Simulation summary

CaCuO2 in No. 11; r2SCAN; molecular-field ordering temperature 303 K; ΘCW -245 K
Cs2AgFeBr6 in Fm-3m; r²SCAN+U+rVV10; molecular-field ordering temperature 155 K; ΘCW -465 K; spin-wave bandwidth 32 meV; highest magnon speed 26 km/s
Mg14ZnVO16 in No. 47; r2SCAN; molecular-field ordering temperature 198 K; ΘCW -196 K; spin-wave bandwidth 35 meV; highest magnon speed 22 km/s
CuTaO3F in No. 2; r²SCAN+U; molecular-field ordering temperature 26 K; ΘCW 12 K; spin-wave bandwidth 23 meV; highest magnon speed 3.7 km/s; lowest magnon propagation speed 0.21 km/s
pseudobrookite ferric titanate; r2SCAN; molecular-field ordering temperature 617 K; ΘCW -740 K
SrMn3(P2O7)2 in No. 14; r²SCAN+U; molecular-field ordering temperature 11 K; ΘCW -15 K
ordered Hf0.5Ti0.5Nb in No. 216; r2SCAN; molecular-field ordering temperature 750 K; ΘCW 561 K; spin-wave bandwidth 295 meV
MFM-300(V(IV)) (C16H6O10V2); r²SCAN+rVV10; molecular-field ordering temperature 123 K; ΘCW 123 K; spin-wave bandwidth 133 meV
Cu3O3F in No. 2; r2SCAN; molecular-field ordering temperature 159 K; ΘCW -133 K
KMnSb in No. 129; r2SCAN; molecular-field ordering temperature 808 K; ΘCW -1380 K; spin-wave bandwidth 89 meV
Cr2Co3Zn in No. 123; r2SCAN; molecular-field ordering temperature 478 K; ΘCW 405 K; spin-wave bandwidth 364 meV
2H-BaMnO3 in P63/mmc; r2SCAN; molecular-field ordering temperature 570 K; ΘCW -528 K
Fr2MnCl6 in No. 225; r²SCAN+U+rVV10; molecular-field ordering temperature 3.3 K; ΘCW -10 K; spin-wave bandwidth 1.1 meV; highest magnon speed 0.89 km/s
Ti2RhAu in No. 123; r2SCAN; molecular-field ordering temperature 339 K; spin-wave bandwidth 519 meV
Ti4FeRh3 in No. 123; r2SCAN; molecular-field ordering temperature 786 K; ΘCW 786 K; spin-wave bandwidth 333 meV
Sc4RhSb in No. 11; r2SCAN; molecular-field ordering temperature 328 K; ΘCW 297 K